At the r²SCAN level, TaIrSi (F-43m) (at 600 K) shows a cubic anharmonic force as a percentage of the harmonic force at classical thermal displacements of 15, a percent of heat-carrying phonon scattering due to four-phonon processes of 6 and a coherences' conductivity κ_C as a percentage of total lattice thermal conductivity of 1. At the r²SCAN level, CuHg2BSe4 (I-4) (at 300 K) shows a cubic anharmonic force as a percentage of the harmonic force at classical thermal displacements of 22, a percent of heat-carrying phonon scattering due to four-phonon processes of 29 and a coherences' conductivity κ_C as a percentage of total lattice thermal conductivity of 15. According to r²SCAN, Al(SO4)F (C2/c) (at 300 K) has a cubic anharmonic force as a percentage of the harmonic force at classical thermal displacements of 12, a percent of heat-carrying phonon scattering due to four-phonon processes of 21 and a coherences' conductivity κ_C as a percentage of total lattice thermal conductivity of 5. According to r²SCAN+rVV10, rock-salt potassium chloride (Fm-3m) (at 300 K) has a cubic anharmonic force as a percentage of the harmonic force at classical thermal displacements of 29, a percent of heat-carrying phonon scattering due to four-phonon processes of 31 and a coherences' conductivity κ_C as a percentage of total lattice thermal conductivity of 2.